r2SCAN+rVV10 run on Co3Mn5 [No. 65] finished: mass per unit volume = 7.76 g/cc, energy relative to competing phases = 51 meV/atom, E_coh per atom = 4.21 eV/atom, DOS at EF = 0.25 per eV per atom
r2SCAN run on NbZr [No. 129] finished: mass per unit volume = 7.43 g/cc, energy relative to competing phases = 55 meV/atom, E_coh per atom = 6.01 eV/atom, DOS at EF = 1.38 per eV per atom
r2SCAN+U run on O4WZn [No. 13] finished: mass per unit volume = 7.91 g/cc, energy relative to competing phases = -52 meV/atom; vs experimental value: density 7.872 g/cm³ (sanmartinite, X-ray density)
r2SCAN run on HfO5Y2 [No. 63] finished: mass per unit volume = 5.845 g/cc, ⟨dNN⟩ = 2.113 Å, length of lattice vector a = 4.091 Å, b-axis lattice constant = 11.19 Å, c = 10.84 Å, Y-site bond length averaged over the 6 nearest neighbours = 2.275 Å
r2SCAN run on Al3N5ZnZr [No. 4] finished: mass per unit volume = 4.41 g/cc, energy relative to competing phases = 62 meV/atom, E_coh per atom = 5.55 eV/atom
a learned potential run on a-AsSbTe (atomic ratio As:Sb:Te = 45:13:42) finished: ρ_mass = 5.470 g/cc, atomic density = 31.939 atoms/nm³, ⟨r⟩ = 2.797
r2SCAN run on a-FeTaB (atomic ratio Fe:Ta:B = 73:11:16) (remark: a learned potential made the glass) finished: dens. = 9.03 g/cc
r2SCAN+rVV10 run on a-SiSe (atomic ratio Si:Se = 5:95) (remark: a learned potential made the glass) finished: mass density ρm = 4.100 g/cc, elastic modulus = 11.640 GPa, ⟨CN⟩ = 2.100, bond length averaged over all bonds = 2.345 Å, energy of formation from the elements = 0.019 eV/atom
r2SCAN run on Be2MoNb4Si [No. 140] finished: mass per unit volume = 7.25 g/cc, energy relative to competing phases = 29 meV/atom, E_coh per atom = 5.86 eV/atom, DOS at EF = 0.59 per eV per atom
r2SCAN+rVV10 run on CoAs [P63/mmc] finished: mass per unit volume = 8.30 g/cc, energy relative to competing phases = 40 meV/atom, E_coh per atom = 4.22 eV/atom, DOS at EF = 0.49 per eV per atom; vs experimental value: CoAs (modderite, Pnma): density 8.28 g/cm³ (calculated from X-ray cell)
r2SCAN run on CaGaB2O5(OH) [Pna21] finished: mass per unit volume = 3.22 g/cc, energy relative to competing phases = 33 meV/atom, E_coh per atom = 5.80 eV/atom